Computed values

## B6 Ba2 O12 Zn1 (No. 2), mobile electrons
HSE06+SOC results
maximum power factor per unit relaxation time (PF/τ) at 300 K: 3.2 ×10¹⁰ W/(m K² s)
maximum power factor per unit relaxation time (PF/τ) at 600 K: 8.0 ×10¹⁰ W/(m K² s)
maximum power factor per unit relaxation time (PF/τ) at 900 K: 12 ×10¹⁰ W/(m K² s)

## AcAlMoO6 (P312)
r²SCAN results
electron effective mass in the ab plane: 1.3 mₑ
electron effective mass me* along the c direction: 1.9 mₑ

## Ag1 In2 Sb1 Te2 (No. 119)
r²SCAN+rVV10 results
lattice thermal conductivity along the a axis at 300 K from the Boltzmann transport equation with r2SCAN: 2.50 W/m-K
κL along b at 300 K (r2SCAN, phonon BTE): 2.50 W/m-K
lattice thermal conductivity along [001] at 300 K obtained by solving the BTE with r2SCAN force constants: 1.55 W/m-K
MFP below which phonons contribute 50% of κ_lat at 300 K (r²SCAN, BTE): 33.1 nm
r2SCAN-BTE orientationally averaged lattice thermal conductivity at 300 K in the isotopically pure limit: 2.19 W/m-K
four-phonon scattering fraction for heat-carrying modes at 300 K from the Boltzmann transport equation with r2SCAN: 31.5 %

## F6 Hg1 Na3 (No. 146)
r²SCAN results
average Na Bader charge: 0.91 e
average Hg Bader charge: 1.54 e
average F Bader charge: -0.71 e